Calculated properties

At the SevenNet-0 (machine-learned potential) level, NaSc2BiO6 (space group R3) (at 4 GPa) shows a lowest Γ-point phonon frequency excluding acoustic modes (imaginary reported as negative) of 138.6 1/cm.
According to WC, a (1 0 0)-oriented surface of ZnBeGe₂As₄ (space group I-42m) (13.8 Å thick) has a work function φ of 4.4 eV.
At the r2SCAN level, copper gold germanide (Cu₆Au₁₂Ge) (space group R-3) shows a Ge 4p electron count per atom (filled states) of 2.9 and an occupied Ge 4p band center relative to the Fermi level of -4.37 eV.
According to r2SCAN, a (1 0 1)-oriented surface of strontium platinum germanide (SrPt₂Ge₂) (space group P4/nmm) (terminated by PtGe over PtGe and PtGe) has a work function φ of 4.9 eV.
At the r2SCAN level, yavapaiite-type SrGeP₂O₈ (space group C2/m) shows an electric field gradient Vzz at Sr of -7.85 ×10²¹ V/m², a η of the EFG at Sr of 0.22, an absolute value of the nuclear quadrupole coupling constant of strontium of 57.9 MHz, a position of the highest-frequency peak in the strontium NQR spectrum of 9.61 MHz, an electric field gradient Vzz at Ge of -3.81 ×10²¹ V/m² and a η of the EFG at Ge of 0.32.
At the r2SCAN level, AgPdIrO6 (space group P-31c) shows a C11 of 237 GPa, a C12 of 120 GPa, a C13 of 63.9 GPa, a C33 of 100 GPa, a C44 of 19.8 GPa and a C15 of -14.8 GPa.
According to r2SCAN+rVV10, R-3m KBiS₂(10-14) covered by I4/mmm NbPd₃(112) has a minimum distance across the interface d_min of 2.34 Å.
At the HSE12s+SOC level, a (1 1 0)-oriented surface of Ga₂AsBi (space group I-42d) (14.9 Å thick) shows a theoretical min. direct gap of 0.588 eV.
According to PBEsol, intermetallic NiPt₃ (space group P4/mmm) has a current spin polarization (majority spin positive) of 8 %.
According to r2SCAN, Ca2GaRhO6 (space group P21/c) has a DOS(EF) of 0.35 per eV per atom.
At the RPA@r2SCAN level, gallium vanadium oxide (GaVO₄) (space group C2/m) shows an E_form of -2.2 eV per atom.
At the r2SCAN level, intermetallic TiTa₂Nb (space group F-43m) shows a σ_abs/V for a small spherical nanoparticle in water at λ = 400–700 nm of 16 μm²/μm³ and a σ_abs/V for a small spherical nanoparticle in water at λ = 700–1350 nm of 4.9 μm²/μm³.
According to r2SCAN+rVV10, Ba2U3S9 (space group C2/c) has a nearest-neighbour bond length d(U–S) of 2.59 Å and a nearest-neighbour bond length d(Ba–S) of 3.15 Å.
At the r2SCAN level, WTeS (space group F-43m) shows a magnetization M of 0.1 μB per atom.
At the r2SCAN+rVV10 level, US₂I₂ (space group C2/m) shows a modulus of the U atomic spin moment with SO coupling of 1.82 μ_B.
At the r2SCAN level, Ni5Cu (space group P-6m2) (+0.75% biaxial strain in the (0001) plane) shows a theoretical Eg of 0.0 eV.